First-principles data

Al4Nb3C6 (R-3m) | PET-OMat-S (machine-learned potential) | conventional cell volume (hexagonal axes): 447.1 Å³ | number of formula units Z: 3 | volume per atom: 11.46 Å³
NaAgF2 (P2_1/m) | r²SCAN | unit cell volume: 106.6 Å³ | number of formula units Z: 2
Sn2GeSiO8 (C2/m) | PBEsol | unit cell volume: 248.1 Å³ | number of formula units Z: 2 | volume per atom: 10.34 Å³
triclinic ZnMoO4 | r²SCAN+D4 | unit-cell volume: 511.6 Å³ | number of formula units Z: 6
CaSn2Bi (P4/mmm) | SOGGA | conventional cell volume (Z = 1): 107.4 Å³ | volume per atom: 26.85 Å³
L12-ordered AgAu3 | MACE-MPA-0 (machine-learned potential) | unit cell volume: 72.08 Å³ | number of formula units Z: 1
antiperovskite Y3InC | r²SCAN | unit-cell volume: 119.0 Å³ | number of formula units Z: 1
MgAg9Zn2 (P4/mmm) | r²SCAN | unit cell volume (12 atoms): 201.8 Å³
AsTe3 (R-3m) | r²SCAN+rVV10 | unit cell volume (hexagonal axes): 708.5 Å³ | number of atoms in the cell: 24 | volume per atom: 29.52 Å³
Ga3Te2Se (Cmcm) | r²SCAN+rVV10 | conventional cell volume: 1363 Å³ | number of atoms in the cell: 48 | volume per atom: 28.39 Å³
rock-salt CdTe (Fm-3m) | r²SCAN | unit cell volume (Z = 4): 223.6 Å³
GeTe (Pnma) | r²SCAN+rVV10 | cell volume V (8 atoms): 226.8 Å³
TaRuAu (I4mm) | PBEsol | cell volume: 96.29 Å³ | number of atoms in the cell: 6
fluorite-type AuIn2 | HSEsol | cell volume V (12 atoms): 274.4 Å³
Cd2GeTe4 (I-4) | r²SCAN | cell volume V: 472.9 Å³ | number of atoms in the cell: 14
TlGe2Sb (I-42d) | SevenNet-l3i5 (machine-learned potential) | unit cell volume: 494.6 Å³ | number of atoms in the cell: 16
ZrTaSi (I4/mmm) | PBEsol | volume of the conventional unit cell: 212.8 Å³ | number of formula units Z: 4
La3Ga5MnO14 (P321) | PBE+U | unit cell volume: 305.9 Å³ | number of atoms in the cell: 23
MgSc2Si2 (P4mm) | PET-OMAD-S+D3(BJ) (machine-learned potential) | volume of the unit cell (5 atoms): 119.3 Å³
NbAlC2 (P3m1) | PBEsol (remark: doubtful: the cell's symmetry or starting geometry may have kept it from a lower structure) | unit cell volume: 48.73 Å³ | number of formula units Z: 1
NaMn3S6 (P-3m1) | r²SCAN | unit cell volume (Z = 1): 186.6 Å³
Lu2Si2O7 (C2/m) | HSE06 | unit cell volume: 279.0 Å³ | number of formula units Z: 2
B7N3P3As (Imm2) | PBEsol | unit cell volume: 258.0 Å³ | number of formula units Z: 2
TaN (P6_3/mmc) | PBE | unit cell volume: 43.62 Å³ | number of atoms in the cell: 4 | volume per atom: 10.90 Å³
PtPb3P2 (P1) | PBEsol | cell volume V: 298.9 Å³ | number of atoms in the cell: 12
ZrPdHg2 (P4/mmm) | MS-PBEl | unit cell volume (Z = 1): 78.47 Å³
PuS2O9 (P-1) | r²SCAN | conventional cell volume (Z = 2): 338.2 Å³
MgSc2Ni (P4/mmm) | r²SCAN | cell volume V: 78.81 Å³ | number of atoms in the cell: 4
Zr3Ti3MnCo2Pd3 (Cmm2) | BEEF-vdW | volume of the conventional unit cell: 383.2 Å³ | number of atoms in the cell: 24
NaCaTaS4 (Pnma) | r²SCAN+rVV10 | conventional cell volume: 725.5 Å³ | number of atoms in the cell: 28
1H-CaAlSi (P-6m2) | r²SCAN | volume of the unit cell: 66.93 Å³ | number of formula units Z: 1
ordered Hf1.5Zr0.5Ni2GaSb (C2) | PET-OMat-S (machine-learned potential) | cell volume (24 atoms): 431.7 Å³